First-principles data

YbRh2 (Fd-3m), neutral Rh-on-Yb antisite, 24-atom cell
functional: hybrid DFT (HSE06)
DOS within ~0.4 eV of E_F: 0.756 states/eV per atom
spin polarisation in the vicinity of the Fermi level: -7.54 %
maximum spin magnetic moment on a single atom: 1.158 μB

Cr2Ir (Fd-3m), Sb substituting for Cr, 1 in 16
functional: vdW-DF-cx
DOS within ~0.4 eV of E_F: 0.906 states/eV per atom

Ir2PdIn2Ga (I4mm)
functional: MS0
DOS within ~0.4 eV of E_F: 0.245 states/eV per atom
mixing energy relative to Ir₂PdGa₃ and Ir₂PdIn₃ in the P4/mmm structure: 35.94 meV/atom

VMo₇ (P4/mmm), W_{Mo} (site 2 of 4), 1 in every 28 substituted
functional: HISS
DOS within ~0.4 eV of E_F: 0.371 states/eV per atom